Calculated properties

Within r²SCAN, Sr2AgIn7 in P-4m2, tetragonal is found to have an ω_p of 4.24 eV, a square root of the mean-square Fermi velocity of 8.66 ×10⁵ m/s, a resistivity–mean free path product (ρλ) of 24.6 ×10⁻¹⁶ Ω m², a lowest Drude plasma frequency of 2.05 eV, a largest principal value of ω_p of 4.98 eV and a product of bulk resistivity and mean free path (ρ_0λ) along the optimal axis of 18.1 ×10⁻¹⁶ Ω m².
Within r2SCAN with HSE06 band edges, the point defect V_Nb in half-Heusler NbRuSb is found to have a 0–0 transition energy for hole capture starting from charge state -2 of 0.70 eV, a Franck-Condon shift d_FC for capture of a hole by a center of charge -2 of 0.19 eV, a mean phonon energy of the q → q + 1 hole-capture transition with q = -2 of 18 meV, a lower-bound estimate of the Huang–Rhys parameter S for hole trapping in charge state -2 of 10.9, a classical activation energy for non-radiative capture of a hole by the defect with charge -2 of 0.34 eV and a free-to-bound emission peak (radiative hole capture, initial q = -2) of 0.51 eV.
Within r²SCAN, Li3PrPm2Se6 in C2/m is found to have an out-of-plane hole effective mass (⊥ ab) of 0.34 mₑ, a m_h* (∥ b) of 1.9 mₑ and a hole eff. mass (a direction) of 1.9 mₑ.
Bi3CoO7 in Ama2 (at 600 K) was studied in r2SCAN+U, where its cutoff frequency for 50% of the phonon heat transport in 100 nm grains equals 46 1/cm and its cutoff frequency for 90% of the phonon heat transport in 100 nm grains equals 247 1/cm.
Within r2SCAN with HSE06 band edges, interstitial Li in Li3NbO4 in P2/c (in the growth that favours it most) (remark: further charges may be stable) is found to have a formation energy in the +1 charge state with the Fermi level at the valence band maximum of -3.23 eV and a formation energy in the 0 charge state with the Fermi level at the valence band maximum of 1.15 eV.
Within r2SCAN+rVV10, WMo3Te2S6 in P-6m2, hexagonal (T = 300 K) is found to have a cubic anharmonic force as a percentage of the harmonic force at classical thermal displacements of 12, a percent of heat-carrying phonon scattering due to four-phonon processes of 3 and a percentage of lattice thermal conductivity from wave-like tunnelling of 0.00.
Within PBEsol, Ag10InSn in C2/m is found to have a minimum optical phonon frequency ω_min at the Γ point (imaginary modes negative) of 55.80 1/cm.
NiO2F2 in P-1, triclinic (+1.2% axial strain in the [010] direction) was studied in r2SCAN+rVV10, where its maximum first-shell F–neighbour separation r_max equals 1.952 Å and its avg. transverse strain ε_T equals -0.296 %.
Within HSE06, In3AlPAs3 in R3m, rhombohedral is found to have a minimum optical phonon frequency ω_min at the Γ point (imaginary modes negative) of 40.10 1/cm.
KAg2PSeS3 in Cm, monoclinic was studied in r²SCAN, where its band gap pressure coefficient equals -44.0 meV/GPa, its computed hydrostatic deformation potential of the gap (dE_g/dlnV) equals 1.56 eV, its computed volume deformation potential of the minimum direct band gap equals 5.42 eV and its bulk modulus equals 35.5 GPa.
The (100) surface of NbTe4 in P4/mcc was studied in r2SCAN+rVV10, where its surface formation energy equals 0.27 J/m^2.
AmAsO4 in I4_1/a, tetragonal was studied in r²SCAN, where its number of 6d electrons per americium atom in filled states equals 1.1, its Am 6d-band center vs. VBM (occupied states) equals -4.74 eV, its number of 5f electrons per americium atom in filled states equals 6.2, its Am 5f-band center vs. VBM (occupied states) equals -0.43 eV, its number of 4s electrons per arsenic atom in filled states equals 0.6 and its As 4s-band center vs. VBM (occupied states) equals -9.84 eV.